Within r2SCAN, Ca$_2$Sn$_9$Y (P4/mmm, tetragonal) is found to have an interband ε2 (3 eV) of 9.2 and an interband ε2 (5 eV) of 5.5.

Within SevenNet-l3i5 (machine-learned potential), LuMgNi$_2$P$_2$ (P-3m1, trigonal) (same cell size and shape as MgLaNi$_2$P$_2$) is found to have a shear modulus (Hill average) of 36.15 GPa, a Young's modulus (Hill average) of 92.92 GPa, an elastic constant C11 of 195.6 GPa, an elastic constant C12 of 83.93 GPa, an elastic constant C13 of 57.61 GPa and an elastic constant C33 of 51.30 GPa.